Simulation summary

Within r2SCAN with HSE06 band edges, an oxygen atom occupying a fluorine lattice site (OF) in Zn3Ag2F8 (space group C2/m) (atomic position 4i: 0.1, 0, 0.67) (remark: further charges may be stable) is found to have an emission width at 300 K (electron capture at charge 0) of 0.58 eV. Within r2SCAN+rVV10 shifted to the HSE06 gap, C10H15Cl2CrO (space group P-1) is found to have a calculated onset above band gap of 0.05 eV, an onset of direct absorption at 10 per μm of 3.94 eV, a direct absorption at 589 nm of 0.00 per μm and an efficiency of an ideal solar cell 0.5 μm thick by direct absorption of 5.1 %. Within r2SCAN with HSE06 band edges, a tin atom occupying an indium lattice site (SnIn) in indium trifluoride (InF3) (space group R-3c) (in the growth limit that most favours this defect) (remark: further charges may be stable) is found to have a formation energy with Fermi level at valence band top (charge +1) of -4.90 eV and a formation energy with Fermi level at valence band top (charge -1) of 6.92 eV. RhLaBa2O6 (space group C2/m) was studied in HSE, where its calculated least direct gap equals 1.30 eV. Within r²SCAN, Al8Rh4Ti3 (space group Fm-3m) (remark: metallic, and in good metals electrons carry most of the heat) is found to have a bulk over shear modulus of 1.62, a longitudinal sound speed of 7.09 km/s, a transverse sound speed of 4.13 km/s, a mean sound speed of 4.58 km/s, a Debye temperature of 556 K and a minimum lattice thermal conductivity of 1.4 W/(m K). Within r²SCAN, AlAu4La (space group Cmmm) is found to have a quadrupole coupling size (Al) of 2.03 MHz and a highest NQR line (Al) of 0.543 MHz. PtAgSrSi2 (space group I-4m2) was studied in HSE, where its lowest optical phonon at the zone centre (negative if imaginary) equals 75.88 cm⁻¹. Ta4Ti (space group R-3m) (-2.4% (0001) biaxial strain) was studied in HISS, where its lowest optical phonon at the zone centre (negative if imaginary) equals 85.48 cm⁻¹. The nitrogen–gallium complex (NC–GaSi) in 4H-carborundum was studied in HSE (remark: shallow levels aren't counted), where its only stable charge equals 0 e. Within GGA-PBEsol, Cs5NaH4F2 (space group Cmmm) is found to have a volume of 27.2 Å³/atom. Within r2SCAN+rVV10, ordered Hg0.5Cd0.5S (space group P-4m2) is found to have a density of 6.19 g/cm³, an energy above competing phases of 26 meV/atom and a cohesive energy of 2.54 eV/atom. Ga2Ni6Dy3 (space group Im-3m) was studied in r²SCAN, where its quadrupole coupling size (Ga) equals 19.3 MHz and its highest NQR line (Ga) equals 9.67 MHz.